Calculated properties

compound; case; functional; acceptor transition level of the dopant relative to the valence-band maximum [eV]; deepest defect energy level (above the VBM or below the CBM, whichever is closer) [eV]
defect chalcopyrite cadmium aluminum selenide; Be(Al); r2SCAN+rVV10, against HSE06's band edges; 0.88; 0.88